Task: estimate the GGA-PBEsol result for YLuZn<sub>17</sub> in R3m.
Answer: unit cell volume (hexagonal axes) 861.3 Å³ and number of formula units Z 3

Q: What does r²SCAN+rVV10 give for Tl5In3Se8 in P-42m?
A: The unit cell volume is 447.5 Å³, the number of atoms in the cell is 16 and the volume per atom is 27.97 Å³.